Computed values

Compound; Space group; Case; Theory; Remark; Result
BaYCuFeO5; P4mm; temperature: 600 K; r²SCAN+U; -; "lattice thermal conductivity along the a axis 3.2 W m-1 K-1; κL along b 3.2 W m-1 K-1; lattice thermal conductivity κl in the c direction 1.4 W m-1 K-1"
cobalt rhodium oxide (CoRh2O4); Fd-3m; -; r²SCAN+U; -; formation energy per atom -1.11 eV atom⁻¹
Ho2ZrS5; Pnma; -; DFT (r2SCAN); -; V/N 20.1 Å³/atom
PdAuF6; P21/c; -; r²SCAN+rVV10; -; modulus of the Au atomic spin moment with SO coupling 0.49 Bohr magnetons
Ti4CoO8; C2/m; -; DFT (r2SCAN); -; V/N 11.1 Å³/atom
Co4Cr2O9; Pbcn; -; DFT (r2SCAN); -; "maximum on-site magnetic moment 2.28 Bohr magnetons; magnetization 0.00 T; energy advantage of parallel spin alignment over the best alternative arrangement -35 meV per magnetic atom"
Mo2O2(PO4)(P2O7); P-1; -; r²SCAN+U; -; "convex hull distance ΔE_hull 0.0 meV per atom; density 3.13 g/cm3"
Co2Pd2Pt3; Imm2; -; DFT (r2SCAN); -; "DOS within ~0.2 eV of EF 0.793 states/eV per atom; spin polarization near the Fermi level -50.10 %; largest single-site spin moment (m_max) 2.255 Bohr magnetons"
Be2Zn2TeS3; Pm; -; DFT (PBEsol); doubtful; harmonic average of the effective mass of holes over crystal directions 0.432 mₑ
Zr2Ti3Nb2; C2/m; -; DFT (r2SCAN); -; net magnetic moment μ 0.21 μB/atom
indium mononitride (InN); P42/mnm; -; GW (G0W0 from HSE06); doubtful: the result may have an error that comes from the set-up or the analysis; onset energy of strong light absorption (abs. coeff. 10/μm) 1.931 eV
Ni2ZnP; Pnma; -; DFT (r2SCAN); -; "stiffness matrix element C11 191 GPa; stiffness matrix element C12 140 GPa; stiffness matrix element C13 131 GPa; stiffness matrix element C22 333 GPa; stiffness matrix element C23 128 GPa; stiffness matrix element C33 194 GPa"